Calculated properties

Within r²SCAN, a random alloy of Nb1.5Ti1.5Se4 (P63/m) is found to have a formation energy of -1.18 eV atom⁻¹.